DFT results

r2SCAN gives SrPd(PO$_4$)$_2$ (P$\bar{3}$) an elastic constant (C15) of -6.2 GPa.
HSE06 gives RbBiO2 (Pbcm) a calculated least direct gap of 3.78 eV.
r2SCAN gives Ba$_3$Ag$_3$In (Cmcm) an electrons per atom (filled shells, Ba 5p) of 6.0, a band centre from the Fermi level (filled shells, Ba 5p) of -14.28 eV, an electrons per atom (filled shells, Ag 4d) of 9.9, a band centre from the Fermi level (filled shells, Ag 4d) of -4.89 eV, an electrons per atom (filled shells, In 5s) of 1.6 and a band centre from the Fermi level (filled shells, In 5s) of -5.18 eV.
r2SCAN predicts that Ni$_3$Ga$_2$Al$_2$ (R$\bar{3}$m) has a resistivity times mean free path along worst axis of 11.9 ×10⁻¹⁶ Ω m².